First-principles data

Ag2I3Br (P-1, no. 2); r2SCAN+rVV10; magnetic moment per formula unit: 0.00 μB
Ta2CrB6 (P6/mmm); r²SCAN; total magnetic moment: 2.45 μB per formula unit
CuAlCl4 (P-42c); GGA-PBE; magnetic moment: 0.00 μB per formula unit
antifluorite Rb2Te (Fm-3m, no. 225); r2SCAN+rVV10; magnetic moment: 0.00 μB per formula unit
zirconium palladium antimonide Zr3Pd4Sb4 (I-42m, no. 121); r²SCAN; total spin moment per formula unit: 0.00 μB
barium manganese oxide BaMnO3 (P6_3mc, no. 186); r2SCAN+rVV10 (remark: in its own antiferromagnetic order); total magnetic moment per formula unit: 0.00 μB
Sr2MnI4F2 (P-4m2, no. 115); r2SCAN+rVV10; net moment: 0.00 μB/formula unit
Mg12Ga14Sn2Se21S14 (P-3, no. 147); HSE06+D3; net magnetic moment: 0.00 μB/formula unit
intermetallic TlIn2Bi2 (P-3m1, no. 164); r2SCAN+rVV10; total magnetic moment: 0.00 μB/formula unit
potassium neodymium telluride KNdTe2 (R-3m, no. 166); BEEF-vdW (remark: other calculations of this phase find no net moment); net moment per formula unit: 3.0 μB
potassium tin phosphide KSnP (P-6m2, no. 187); r2SCAN+rVV10; magnetic moment per formula unit: 0.00 μB
RbZn2MnCl8 (P-1); r2SCAN+U+rVV10; total magnetic moment: 4.00 μB/formula unit
Hf2NiSi4SbTe (Cmmm, no. 65); r²SCAN; total magnetic moment per formula unit: 0.00 μB
Mg2ReB4F (R-3m); r²SCAN; total magnetic moment per formula unit: 0.00 μB
intermetallic MnIn2Al6 (P-62c, no. 190); HSE (remark: another spin order may be lower); magnetic moment: 3.64 μB/formula unit
intermetallic CrPb4 (Im-3m, no. 229); r²SCAN (remark: not the ground state); net magnetic moment: 3.44 μB per formula unit